According to r2SCAN+rVV10, Mo2 S1 Se3 (P3m1) has an energy above hull of 7 meV/atom, a cohesive energy of 4.67 eV/atom and a density of 6.39 g/cm³.
According to r2SCAN meta-GGA, Ca4 H2 O11 Si3 (Ama2) has an energy above hull of 1 meV/atom, a cohesive energy of 5.88 eV/atom and a density of 2.90 g/cm³. Measurements on Ca4 H2 O11 Si3 (foshagite, P-1) find a density of 2.74 g/cm³ (calculated from unit cell, X-ray).